Simulation summary

Q: What does rMGGAC give for monoclinic Au₂ZnSiSe₂Te₂ (C2)?
A: The calculated band gap is 1.55 eV.